First-principles data

| formula | space group | functional | result |
|---|---|---|---|
| Ba2VF6 | P2_1/c | r2SCAN+U | unit cell volume (18 atoms) 308.0 Å³ |
| Nb2CN | Cmmm | GGA-PBEsol | cell volume V (24 atoms) 257.3 Å³ |
| Ba4TiSn3O12 | Im-3m | GGA-PBE | unit cell volume (40 atoms) 571.7 Å³ |
| Eu2SF2 | P-3m1 | r²SCAN | cell volume 99.85 Å³; number of atoms in the cell 5 |